DFT results

Li7SbO6 (space group R3)
functional: r2SCAN meta-GGA
mean atoms-in-molecules (AIM) basin volume for Li: 2.9 Å3
mean atoms-in-molecules (AIM) basin volume for Sb: 9.0 Å3
mean atoms-in-molecules (AIM) basin volume for O: 16.4 Å3

ScTaPt6 (space group P4/mmm)
functional: r2SCAN meta-GGA
formation energy per atom: -1.0 eV/atom

antiperovskite Y3SnC
functional: r2SCAN meta-GGA
reflectivity (450 nm): 37 %
reflectivity (550 nm): 44 %
reflectivity (633 nm): 45 %
reflectivity (650 nm): 45 %

Mg2Pd2Ga3 (space group C2/m)
functional: r2SCAN meta-GGA
RMS Fermi speed: 0.89 ×10⁶ m/s
Allen–Dynes logarithmically averaged phonon energy: 13 meV
Allen–Dynes root-mean-square phonon frequency ω2: 16 meV
EPC constant λ × second moment of the phonon energy ⟨ω²⟩: 110 meV²
median phonon energy weighted by α²F(ω)/ω: 13 meV
phonon cutoff energy: 35 meV

CdHg4Zn3S8 (space group R3m)
functional: PET-OMat-S (machine-learned potential)
elastic stiffness c44: 19.10 GPa
Hill-averaged Poisson ratio: 0.333
polycrystalline longitudinal sound velocity: 3.755 km/s
transverse elastic wave velocity in the polycrystal: 1.880 km/s
Debye temperature derived from elastic moduli: 217.0 K

LiHg2GaTe4 (space group I-42m)
functional: r2SCAN meta-GGA
lowest optical-branch frequency at the BZ center (negative for an imaginary mode): 25.80 cm⁻¹

Bi10Se3 (space group R-3m)
functional: r²SCAN+rVV10
density of electronic states at εF: 0.072 per eV per atom

Ni(111) on HfSiO4(101) (zircon structure)
functional: r²SCAN+rVV10
equilibrium interfacial distance d0: 2.09 Å

Ba3Al2N4 (space group Pnna), 600 K
functional: r2SCAN meta-GGA
third- to second-order force ratio F3/F2 in percent at classical thermal displacements: 21
percentage contribution of four-phonon processes to the scattering of heat-carrying phonons: 12
percentage of lattice thermal conductivity from wave-like tunnelling: 33

monoclinic sodium yttrium chloride
functional: r²SCAN+rVV10
elastic tensor component C44: 10.9 GPa
elastic tensor component C55: 9.2 GPa
elastic tensor component C66: 15.2 GPa
elastic tensor component C15: -1.0 GPa
elastic tensor component C25: 0.1 GPa
elastic tensor component C35: 3.4 GPa

InBi (space group I4/m), neutral H interstitial, 24-atom cell
functional: DFT (PBEsol)
average DOS within approximately ±0.4 eV of the Fermi level: 0.479 states/eV per atom

NaSrAlH6 (space group F-43m)
functional: r2SCAN meta-GGA
lowest optical-branch frequency at the BZ center (negative for an imaginary mode): 68.09 cm⁻¹
orientationally averaged electronic relative permittivity εr,∞: 3.567
isotropically averaged refractive index n(λ → ∞): 1.889
birefringence Δn (ne − no): 0.000

Pr3Sn5 (space group Cmcm)
functional: r2SCAN meta-GGA
average Pr Bader charge: 1.34 e
average Sn Bader charge: -0.80 e

BaAg2SnSeS3 (space group P1)
functional: r²SCAN and r²SCAN+rVV10
max. EO coefficient rij: 6.02 pm/V
maximum n³r: 92.7 pm/V
highest n³r normalized by the relative permittivity in the field direction: 7.37 pm/V

CsNa2BiBr6 (space group R3), ε_biax = +2.4% in the (0001) plane, all other strains zero
functional: HSE06 hybrid DFT
computed bandgap: 4.4 eV

YCd2PO6 (space group R-3)
functional: SevenNet-0 (machine-learned potential)
lowest optical-branch frequency at the BZ center (negative for an imaginary mode): 67.04 cm⁻¹

Tl4HgCl6 (space group P4/mnc)
functional: r²SCAN+rVV10
number of electrons in occupied 6s states per Tl atom: 1.9
centroid of the occupied Tl 6s PDOS (E_VBM = 0): -3.18 eV
number of electrons in occupied 6p states per Tl atom: 0.8
number of electrons in occupied 5d states per Hg atom: 9.9
centroid of the occupied Hg 5d PDOS (E_VBM = 0): -6.02 eV
number of electrons in occupied 3p states per Cl atom: 5.5

CoAl2Cr3S8 (space group R3m)
functional: r2SCAN meta-GGA
nearest-neighbour Co–S distance: 2.27 Å
nearest-neighbour Al–S distance: 2.28 Å
nearest-neighbour Cr–S distance: 2.37 Å

Zr5Ge3N (space group P63/mcm), substitutional Hf on the Zr site (8-fold site), Hf doping level: 3.33%
functional: HISS
average DOS within approximately ±0.4 eV of the Fermi level: 0.316 states/eV per atom

WPt3 (space group I4/mmm)
functional: DFT-LDA
V/N: 15 A^3/atom

Ru (10-10)–ML phosphorene interface
functional: r²SCAN+rVV10
remark: the sheet didn't stay whole
unrelaxed separation energy per unit area: 5.23 J/m^2
monolayer–substrate separation: 1.49 Å
contact work function: 4.86 eV
E_vac(with sheet) − E_vac(without sheet): -0.446 eV

AgGe2O2(AsO4) (space group C2/c)
functional: r2SCAN meta-GGA
formation energy per atom: -1.3 eV/atom

Rb2Tl3GaBr6 (space group C2/m)
functional: r²SCAN+rVV10
average Rb Bader charge: 0.83 e
average Tl Bader charge: 0.67 e
average Ga Bader charge: 0.67 e
average Br Bader charge: -0.72 e

Sc6MnCu5 (space group Immm)
functional: r2SCAN meta-GGA
largest local spin moment inside an integration sphere: 3.99 Bohr magnetons

Li5Ni5Sn2O12 (space group C2)
functional: r²SCAN+U
energy separation to the next valence band of the same spin: 0.06 eV

LaFeRhSi2 (space group I-4m2)
functional: r2SCAN meta-GGA
density of electronic states at εF: 0.58 per eV per atom

GaAl4Sb5 (space group Imm2)
functional: r²SCAN+rVV10
computed direct gap Eg,dir with spin-orbit coupling included: 1.32 eV
expt.: Al0.8Ga0.2Sb (alloy, F-43m): band gap 1.49 eV (300 K, cast ingot, p-type 8.6e17 to 2.8e18 cm-3, optical)

Ca2AgWO6 (space group P21/c)
functional: r2SCAN meta-GGA
Neel temperature: 41 K
mean-field transition temperature TMF: 52 K
TCW: -38 K
energy span of the magnon dispersion: 31 meV
maximum magnon velocity: 21 km/s
slowest spin-wave velocity vsw: 11 km/s

Na3AgS2 (space group Ibam), 300 K
functional: r2SCAN meta-GGA
upper cut-off frequency enclosing 50% of the integrated spectral thermal conductivity κ(ω): 39 cm⁻¹
upper cut-off frequency enclosing 90% of the integrated spectral thermal conductivity κ(ω): 160 cm⁻¹

Hf7ZrO16 (space group P1)
functional: r2SCAN meta-GGA
temperature coefficient of the conduction band edge at 300 K (fixed lattice): -0.32 meV/K
fixed-lattice zero-point renormalisation of the conduction band edge: -273 meV
conduction band edge shift at 300 K (fixed lattice): -320 meV

monolayer HfSe2 on Ta(111)
functional: r²SCAN+rVV10
unrelaxed separation energy per unit area: 1.87 J/m^2
monolayer–substrate separation: 1.90 Å
contact work function: 3.75 eV
E_vac(with sheet) − E_vac(without sheet): 1.09 eV

Ag2CdSiSe2S2 (space group Fmm2)
functional: r2SCAN meta-GGA
slope of Eg versus pressure: 45.6 meV/GPa
computed band gap volume deformation potential: -2.66 eV
computed rate of change of the minimum vertical gap with the natural logarithm of volume: -2.59 eV
bulk modulus: 58.5 GPa